DFT results

DFT-r2SCAN gives tetragonal BaCuSi2O6 (space group #142) (temperature: 600 K) a lattice contribution to the thermal conductivity parallel to a of 1.8 W m-1 K-1, a LTC along the b-axis of 1.8 W m-1 K-1 and a lattice thermal conductivity κl in the c direction of 0.50 W m-1 K-1.

DFT-r2SCAN predicts that Ca2NiFeN2 (space group Pmmm) has an unsigned quadrupole coupling constant (QCC) of Ni of 10.4 MHz, a highest Ni NQR frequency of 5.23 MHz, a principal EFG component Vzz at the Fe site of -13.5 ×10²¹ V/m² and a Fe-site field-gradient asymmetry parameter of 0.11.

DFT-r2SCAN gives cubic BiRhSe (space group #198) an electron effective mass m* of 0.68 mₑ.

DFT-r2SCAN predicts that monoclinic Mg8IrGa2 (space group #12) has an elastic stiffness constant C44 of 44.3 GPa, an elastic stiffness constant C55 of 21.2 GPa, an elastic stiffness constant C66 of 25.6 GPa, an elastic stiffness constant C15 of -10.1 GPa, an elastic stiffness constant C25 of -1.6 GPa and an elastic stiffness constant C35 of 10.0 GPa.

r2SCAN with HSE06 band edges predicts that substitutional N on the O site in orthorhombic SrSnO3 (space group #74) (Wyckoff site 8g, x = 0.25, y = 0.04, z = 0.25) (remark: The perfect crystal gains by a distortion that a defect or a carrier set off in another calculation, so it is probably unstable at 0 K, and these numbers are for the undistorted form) has a PL band width W(300 K) for hole capture by the -1 state of 0.60 eV.

DFT-r2SCAN gives hexagonal CaAg4Al6 (space group #187) a real part of the dielectric function at 633 nm of -14 and an ε″(633 nm) of 23.

r2SCAN+rVV10 gives a (010)-oriented orthorhombic Hg4Te3Se surface (space group #31) (Hg2Te2 termination above HgTeSe) a surface formation energy of 0.23 J m-2.

DFT-r2SCAN gives ZnSnF6 (space group R-3) a heat capacity per unit mass at constant volume and 298 K of 0.560 kJ/(kg K).

r2SCAN with HSE06 band edges gives interstitial O in In6MoO12 (space group R-3) a number of unpaired spins in charge state +3 of 1, a number of unpaired spins in charge state +1 of 1, a number of unpaired spins in charge state 0 of 0.00 and a number of unpaired spins in charge state -2 of 0.00.

a hydrogen-like model (on r2SCAN's band mass) predicts that a H interstitial in triclinic NdTiSbO6 (space group #2) (remark: a hydrogen-like estimate; 4f levels left out) has a donor level below the CBM (HSE06) of 0.03 eV and a deepest defect level from the nearest band edge (HSE06) of 0.03 eV.

r2SCAN+rVV10 predicts that monoclinic Ni3Te2 (space group #12) has a real part of the dielectric function at 633 nm of -1.3 and an ε″(633 nm) of 10.

DFT-r2SCAN gives tetragonal CeCdSn2 (space group #123) a DOS at EF of 0.65 per eV per atom.

DFT-r2SCAN predicts that L12 Pt3Ag has an average Bader volume per Pt atom of 16.4 Å3 and an average Bader volume per Ag atom of 13.3 Å3.

DFT-r2SCAN predicts that BaEr2O4 (space group Pnma) has an elastic stiffness constant C11 of 208 GPa, an elastic stiffness constant C12 of 74.3 GPa, an elastic stiffness constant C13 of 86.4 GPa, an elastic stiffness constant C22 of 278 GPa, an elastic stiffness constant C23 of 90.9 GPa and an elastic stiffness constant C33 of 218 GPa.

r2SCAN+U gives Zn2CoAsO6 (space group C2/c) a 4p orbital population per As atom (occupied states) of 1.1, a VBM-referenced center of mass of the occupied As 4p partial DOS of -5.82 eV, a 2p orbital population per O atom (occupied states) of 5.1 and a VBM-referenced center of mass of the occupied O 2p partial DOS of -3.24 eV.

DFT-PBEsol gives Cl substituting for S in KNa2PO3S (space group Cm) (1 in 4) (remark: doubtful) a calculated largest energy gap near the Fermi level of 1.764 eV.

DFT-r2SCAN gives tetragonal LaCu2SiP (space group #107) a principal EFG component Vzz at the La site of 1.54 ×10²¹ V/m², a La-site field-gradient asymmetry parameter of 0.00, an unsigned quadrupole coupling constant (QCC) of La of 7.67 MHz, a highest La NQR frequency of 1.64 MHz, a principal EFG component Vzz at the Cu site of 1.34 ×10²¹ V/m² and a Cu-site field-gradient asymmetry parameter of 0.45.

r2SCAN, at 300 K with vibrations predicts that La2RuRh4B4 (space group Fmmm) has a mean atomic volume at T = 300 K (r²SCAN, lattice vibrations included) of 14.36 Å³ per atom.

DFT-HSE06 predicts that O on N's site next to interstitial F in wurtzite GaN (space group P63mc) (remark: shallow levels aren't counted) has a q_min (most negative stable charge) of 0 e.

As measured, unstrained Ni3Co (Fm-3m) has an ordered moment of 1.9 μB (for Co, neutron diffraction). DFT-HSE06 gives L12 Ni3Co (biaxially strained by +2.4% in the (001) plane) (remark: doubtful: the cells may be in different spin or electronic states, so their differences needn't come from the stated change) a DOS near EF (about ±0.2 eV) of 0.334 states/eV per atom, a spin polarisation near the Fermi level of -40.04 %, a maximum site-projected spin moment of 2.329 μB, a strain energy Es of 45.70 meV/atom and an average in-plane stress (tensile positive) of -0.661 GPa.

r2SCAN+rVV10 gives trigonal TlAgTeCl6 (space group #149) an E_hull of 49 meV/atom, a cohesive energy per atom of 2.61 eV atom⁻¹, a crystallographic density Dx of 3.97 g/cm3 and a ΔEf with SOC of -0.812 eV atom⁻¹.

DFT-PBEsol predicts that hexagonal MoNb5N6 (space group #189) has a lowest zone-center optical phonon frequency (negative if imaginary) of 187.4 1/cm, an e-ph resistivity at 300 K (I ∥ ab) of 14.44 μΩ cm, a c-axis ρe-ph at 300 K of 23.60 μΩ cm, a dimensionless electron–phonon coupling λel-ph of 0.179 and a mean free path le of conduction electrons at 300 K of 15.10 nm.

DFT-r2SCAN gives LaSi on top of Si(110), with Bi segregation an interfacial energy per unit area (γ_int) of 0.59 J m-2.

r2SCAN+U gives Ni2SiO4 spinel (temperature: 300 K) a cubic-to-harmonic force ratio in percent at classical thermal displacements of 14, a Γ_4ph as a percentage of Γ_total for heat-carrying phonons of 3 and a percentage contribution of tunneling to thermal conductivity of 2.